Simulation summary

| Compound | Space group | Method | Phonon mean free path at which the normalized cumulative κL reaches 0.5 (BTE with HSE06, T = 300 K) [nm] | Four-phonon scattering fraction for heat-carrying phonons at room temperature (BTE, HSE06) [%] |
|---|---|---|---|---|
| CuZn2V2O8 | P-1 | HSE06 | 38.7 | 9.0 |